First-principles data

r²SCAN run on orthorhombic Nd2S3 finished: splitting of the top two valence bands = 0.00 eV
r²SCAN run on LaRu2C2 in I4/mmm, No. 139 finished: shear modulus G = 61 GPa, E = 161 GPa
PET-MAD-S 1.6 (machine-learned potential) run on Li4NBr in R-3m, No. 166 finished: volume per atom = 13.7 Å^3/atom
HSE06 run on VNiSi in P63/mmc finished: formation energy from the elements = -0.53 eV atom⁻¹
r²SCAN run on RhCu6Zn in P-6m2, No. 187 finished: ε_2^inter(3 eV) = 9.8, ε_2^inter(5 eV) = 6.3
HSE06 + SOC run on Cs2TlBiF6 in Fm-3m, No. 225, conduction electrons finished: S at carrier concentration 1e+18 cm⁻³ and T = 900 K = -538 μV K⁻¹, S at carrier concentration 1e+19 cm⁻³ and T = 900 K = -342 μV K⁻¹, S at carrier concentration 1e+20 cm⁻³ and T = 900 K = -162 μV K⁻¹
r²SCAN run on YVO4 in I41/amd, -1.5% biaxial strain in the (001) plane finished: strain energy per atom = 4.970 meV atom⁻¹, average in-plane stress (tensile positive) = -4.116 GPa
LDA+SOC run on K3NiO2 in P42/mnm, No. 136 finished: density of electronic states g(E) within roughly 0.4 eV on either side of the Fermi level = 0.483 states/eV per atom, maximum local spin moment = 0.740 μ_B, magnitude of the largest atomic orbital magnetic moment = 0.086 μ_B
r²SCAN+rVV10 run on CaYCuTeSe2 in Cmcm, No. 63 (remark: elastically unstable) finished: C11 = 124 GPa, C12 = 29.7 GPa, C13 = 14.3 GPa, C22 = 69.3 GPa, C23 = 27.7 GPa, C33 = 90.0 GPa
r²SCAN+rVV10 run on CsCuAmSe3 in Cmcm finished: magnitude of the spin contribution to the copper magnetic moment in the presence of SOC = 0.21 μ_B, magnitude of the spin contribution to the americium magnetic moment in the presence of SOC = 5.51 μ_B, magnitude of the spin contribution to the selenium magnetic moment in the presence of SOC = 0.16 μ_B
r²SCAN+rVV10 run on AlSiMgSrOx glass (Al:Si:Mg:Sr = 41:26:19:14) (remark: a learned potential made the glass) finished: ρ = 3.09 g/cm^3
r²SCAN run on Ta2CuZn3 in P63/mmc finished: plasma frequency = 3.41 eV, Fermi-surface rms average of v_F = 2.79 ×10⁵ m/s, λ × ρ_0 = 13.4 ×10⁻¹⁶ Ω m², lowest Drude plasma frequency = 3.36 eV, largest principal value of ω_p = 3.51 eV, product of resistivity and electron mean free path along the most favourable axis = 12.0 ×10⁻¹⁶ Ω m²